Simulation summary

MgTiO2 (R3m) by HSE → total magnetic moment 0.00 μB per formula unit
Mo1 Pt1 (#51) by r²SCAN → total magnetic moment 0.00 μB per formula unit
Ba2PbOsO6 (C2/m) by r²SCAN → total magnetic moment 2.0 μB per formula unit
B4 Cr1 U1 (#191) by GGA-PBE → total magnetic moment 1.0 μB per formula unit
Ca1 Ni2 Pt1 (#166) by r²SCAN → total magnetic moment 1.0 μB per formula unit
Rb2PdSe4S2 (P42/m) by r²SCAN+rVV10 → total magnetic moment 0.00 μB per formula unit
K2 Ni1 O2 Sr2 Te2 (#139) by PBEsol+U (remark: not the ground state) → total magnetic moment 2.00 μB per formula unit
Ni2 O15 V8 (#15) by r²SCAN → total magnetic moment 10.0 μB per formula unit
Cs4 Ir1 O2 S2 (#2) by WC (remark: another spin order may be lower) → total magnetic moment 1.02 μB per formula unit
Br1 F4 I1 Pb3 (#107) by r²SCAN+rVV10 → total magnetic moment 0.00 μB per formula unit
ThGeO4 (I41/a) by r²SCAN+rVV10 → total magnetic moment 0.00 μB per formula unit
C5 Ca1 Ta4 (#166) by GGA-PBEsol → total magnetic moment 0.00 μB per formula unit